Calculated properties

PET-OMat-S (machine-learned potential) predicts that tetragonal AgGaTe4Zn2 in I-42m has a conventional cell volume (Z = 2) of 489.9 Å³.

r2SCAN+D3(BJ) predicts that tetragonal SiZr3 in P42/n has a conventional cell volume of 651.0 Å³, a number of formula units Z of 8 and a volume per atom of 20.34 Å³.

PET-OMat-S (machine-learned potential) predicts that trigonal MgS3Se3Sn2Zn3 in P31m has a conventional cell volume of 313.8 Å³ and a number of formula units Z of 1.

r2SCAN predicts that tetragonal AgRuSn4 in I4/mcm has a conventional cell volume (24 atoms) of 513.6 Å³.

PBEsol+D3(BJ) predicts that tetragonal MgO2Sr in P4/nmm has a conventional cell volume of 106.8 Å³ and a number of formula units Z of 2.

PET-OMat-S (machine-learned potential) gives Sn3Sb2 in Pn-3m a conventional cell volume of 362.7 Å³, a number of atoms in the cell of 10 and a volume per atom of 36.27 Å³.

r2SCAN+rVV10 gives monoclinic C8F4N2 in C2 a conventional cell volume (28 atoms) of 392.0 Å³ and a volume per atom of 14.00 Å³.

PBEsol gives monoclinic AuRbSe2Te in C2/c a conventional cell volume (Z = 4) of 603.3 Å³.

r2SCAN gives orthorhombic indium monoselenide in Pnnm a conventional cell volume (Z = 4) of 221.8 Å³.

r2SCAN predicts that tetragonal Ge2Se3Sn2Te in P4mm has a conventional cell volume of 212.9 Å³, a number of formula units Z of 1 and a volume per atom of 26.61 Å³.

PET-OMAD-S (machine-learned potential) predicts that monoclinic CaPbS4Sr2 in P2/m has a conventional cell volume of 203.5 Å³ and a number of atoms in the cell of 8.

r2SCAN+rVV10 predicts that monoclinic BaN2Ti in P21/c has a conventional cell volume (16 atoms) of 283.5 Å³.

r2SCAN gives triclinic Al2Ge2O7 in P-1 a conventional cell volume (22 atoms) of 199.3 Å³.

rVV10 predicts that trigonal AlBP2 in P-3m1 has a conventional cell volume of 114.5 Å³ and a number of formula units Z of 2.

PBEsol gives orthorhombic N2OTaY in Ima2 a conventional cell volume of 244.3 Å³ and a number of atoms in the cell of 20.

r2SCAN+U gives cubic F12InMn3Tl4 in Im-3m a conventional cell volume (40 atoms) of 637.6 Å³.

SevenNet-0 (machine-learned potential) predicts that hexagonal close-packed niobium has a conventional cell volume (2 atoms) of 37.95 Å³.

PBEsol gives tetragonal AgHg2InTe4 in I-42m a conventional cell volume (Z = 2) of 539.9 Å³ and a volume per atom of 33.74 Å³.

r2SCAN+rVV10 gives NbSe2I2 in C2/m a conventional cell volume (Z = 4) of 605.8 Å³.

r2SCAN+rVV10 predicts that rhombohedral Ba3La3ScTe8 in R-3m has a conventional cell volume (hexagonal axes) of 1757 Å³, a number of formula units Z of 3 and a volume per atom of 39.04 Å³.

WC gives cubic Ca3InO in Pm-3m a conventional cell volume (5 atoms) of 111.8 Å³ and a volume per atom of 22.37 Å³.

PET-OMAD-S (machine-learned potential) predicts that trigonal Cl6KNaTe in P312 has a conventional cell volume (9 atoms) of 279.6 Å³.

r2SCAN predicts that hexagonal Li2MnN in P6/mmm has a conventional cell volume (4 atoms) of 44.88 Å³.

PET-OMat-S (machine-learned potential) gives hexagonal Co3SnTa2 in P63/mmc a conventional cell volume of 172.3 Å³ and a number of atoms in the cell of 12.

rVV10 predicts that AuGaSSe in R3m has a conventional cell volume (hexagonal axes) of 596.0 Å³ and a number of formula units Z of 6.

PET-OMat-S (machine-learned potential) gives orthorhombic Ir2RuW in Amm2 a conventional cell volume (16 atoms) of 232.9 Å³ and a volume per atom of 14.56 Å³.

MACE-MPA-0 (machine-learned potential) gives Ag5NS4Cl2 in Amm2 a conventional cell volume of 512.6 Å³ and a number of formula units Z of 2.

HSE06 gives orthorhombic Pb2Pt3Zn in Cmcm a conventional cell volume of 482.0 Å³ and a number of atoms in the cell of 24.

SevenNet-0 (machine-learned potential) gives tetragonal Mo2N4NbZr in P4/mmm a conventional cell volume of 87.28 Å³ and a number of atoms in the cell of 8.

HSE06 gives trigonal BaNa2S2 in P-3m1 a conventional cell volume (Z = 1) of 135.1 Å³.

MACE-MPA-0 (machine-learned potential) predicts that orthorhombic AsGaNSb in Pmm2 (remark: doubtful: it relaxed to a cell whose proportions differ from the given one's by over 8%) has a conventional cell volume (12 atoms) of 253.4 Å³.

r2SCAN predicts that B3Al2Sb5 in C2 has a conventional cell volume (20 atoms) of 446.2 Å³.